Calculated properties

With r²SCAN+U, we obtain for Ra2MnO3 (space group Pnma) a maximum on-site magnetic moment of 3.87 μB, a μ0M of 0.00 T and a min(E_non-FM) − EFM of -26 meV per magnetic atom.